DFT results

r2SCAN meta-GGA predicts that cubic F6LaRu (Fm-3m) has an electrons per atom (filled shells, La 5d) of 0.9, a band centre from the valence band top (filled shells, La 5d) of -5.87 eV, an electrons per atom (filled shells, La 4f) of 0.2, a band centre from the valence band top (filled shells, La 4f) of -5.23 eV, an electrons per atom (filled shells, Ru 4d) of 6.0 and a band centre from the valence band top (filled shells, Ru 4d) of -2.30 eV.

r2SCAN+rVV10 gives monoclinic C6H10Cl2N4 (P21/c) an electrons per atom (filled shells, C 2p) of 2.5, a band centre from the valence band top (filled shells, C 2p) of -5.94 eV, an electrons per atom (filled shells, H 1s) of 0.5, a band centre from the valence band top (filled shells, H 1s) of -7.55 eV, an electrons per atom (filled shells, N 2p) of 3.9 and a band centre from the valence band top (filled shells, N 2p) of -6.35 eV.

r2SCAN meta-GGA predicts that cubic AlNiRuZr (F-43m) has an electrons per atom (filled shells, Zr 4d) of 3.1, a band centre from the Fermi level (filled shells, Zr 4d) of -3.07 eV, an electrons per atom (filled shells, Ni 3d) of 8.8, a band centre from the Fermi level (filled shells, Ni 3d) of -2.58 eV, an electrons per atom (filled shells, Ru 4d) of 7.5 and a band centre from the Fermi level (filled shells, Ru 4d) of -2.62 eV.

r2SCAN+U predicts that FeSb2O4 (P42/mbc) has an electrons per atom (filled shells, Fe 3d) of 6.2, a band centre from the valence band top (filled shells, Fe 3d) of -3.28 eV, an electrons per atom (filled shells, Sb 5s) of 1.5, a band centre from the valence band top (filled shells, Sb 5s) of -7.51 eV, an electrons per atom (filled shells, Sb 5p) of 1.6 and a band centre from the valence band top (filled shells, Sb 5p) of -4.77 eV.

r2SCAN+rVV10 gives monoclinic AgBa4GaS6 (P21/c) an electrons per atom (filled shells, Ag 4d) of 9.9, a band centre from the valence band top (filled shells, Ag 4d) of -3.11 eV, an electrons per atom (filled shells, Ba 5p) of 6.0, a band centre from the valence band top (filled shells, Ba 5p) of -12.08 eV, an electrons per atom (filled shells, Ga 4s) of 1.0 and a band centre from the valence band top (filled shells, Ga 4s) of -7.80 eV.

r2SCAN meta-GGA predicts that Cs2KRhH6 (Fm-3m) has an electrons per atom (filled shells, Cs 5p) of 6.0, a band centre from the valence band top (filled shells, Cs 5p) of -7.80 eV, an electrons per atom (filled shells, K 3p) of 6.0, a band centre from the valence band top (filled shells, K 3p) of -14.25 eV, an electrons per atom (filled shells, Rh 4d) of 8.3 and a band centre from the valence band top (filled shells, Rh 4d) of -0.86 eV.

r2SCAN+rVV10 predicts that KCuHg2Br6 (P1) has an electrons per atom (filled shells, Br 4p) of 5.5 and a band centre from the valence band top (filled shells, Br 4p) of -3.02 eV.

r2SCAN meta-GGA predicts that tetragonal Au5BiGa (P4/mmm) has an electrons per atom (filled shells, Au 5d) of 9.7, a band centre from the Fermi level (filled shells, Au 5d) of -4.64 eV, an electrons per atom (filled shells, Ga 4s) of 1.5, a band centre from the Fermi level (filled shells, Ga 4s) of -6.33 eV, an electrons per atom (filled shells, Ga 4p) of 2.3 and a band centre from the Fermi level (filled shells, Ga 4p) of -4.51 eV.

r2SCAN+rVV10 predicts that monoclinic Cl6CsMgPd (C2) has an electrons per atom (filled shells, Cs 5p) of 6.0, a band centre from the valence band top (filled shells, Cs 5p) of -7.20 eV, an electrons per atom (filled shells, Pd 4d) of 8.4, a band centre from the valence band top (filled shells, Pd 4d) of -3.33 eV, an electrons per atom (filled shells, Cl 3p) of 5.5 and a band centre from the valence band top (filled shells, Cl 3p) of -2.60 eV.

r2SCAN meta-GGA gives orthorhombic PdPtV (Cmcm) an electrons per atom (filled shells, V 3d) of 3.8, a band centre from the Fermi level (filled shells, V 3d) of -1.98 eV, an electrons per atom (filled shells, Pd 4d) of 9.3, a band centre from the Fermi level (filled shells, Pd 4d) of -3.01 eV, an electrons per atom (filled shells, Pt 5d) of 8.9 and a band centre from the Fermi level (filled shells, Pt 5d) of -3.98 eV.

r2SCAN+rVV10 gives Ba2AuP2 (C2/m) an electrons per atom (filled shells, Ba 5p) of 6.0, a band centre from the Fermi level (filled shells, Ba 5p) of -14.00 eV, an electrons per atom (filled shells, Au 5d) of 9.6, a band centre from the Fermi level (filled shells, Au 5d) of -5.46 eV, an electrons per atom (filled shells, P 3p) of 4.5 and a band centre from the Fermi level (filled shells, P 3p) of -2.88 eV.

r2SCAN+U gives monoclinic As4Cu3Mg3O16 (P21/c) an electrons per atom (filled shells, Cu 3d) of 9.2, a band centre from the valence band top (filled shells, Cu 3d) of -3.40 eV, an electrons per atom (filled shells, As 4s) of 0.5, a band centre from the valence band top (filled shells, As 4s) of -8.83 eV, an electrons per atom (filled shells, As 4p) of 1.2 and a band centre from the valence band top (filled shells, As 4p) of -4.95 eV.

r2SCAN+rVV10 predicts that β-copper(II) phosphinate has an electrons per atom (filled shells, O 2p) of 5.0 and a band centre from the valence band top (filled shells, O 2p) of -3.44 eV.

r2SCAN+rVV10 predicts that NpP2O6F2 (C2/m) has an electrons per atom (filled shells, O 2p) of 4.9, a band centre from the valence band top (filled shells, O 2p) of -4.03 eV, an electrons per atom (filled shells, F 2p) of 5.5 and a band centre from the valence band top (filled shells, F 2p) of -6.36 eV.

r2SCAN+rVV10 predicts that KNH2SeO3 (P21/c) has an electrons per atom (filled shells, K 3p) of 6.0, a band centre from the valence band top (filled shells, K 3p) of -10.59 eV, an electrons per atom (filled shells, N 2p) of 4.2, a band centre from the valence band top (filled shells, N 2p) of -3.49 eV, an electrons per atom (filled shells, H 1s) of 0.5 and a band centre from the valence band top (filled shells, H 1s) of -6.18 eV.

r2SCAN+rVV10 predicts that orthorhombic Br5FrRb4 (Immm) has an electrons per atom (filled shells, Rb 4p) of 6.0, a band centre from the valence band top (filled shells, Rb 4p) of -8.90 eV, an electrons per atom (filled shells, Br 4p) of 5.8 and a band centre from the valence band top (filled shells, Br 4p) of -0.48 eV.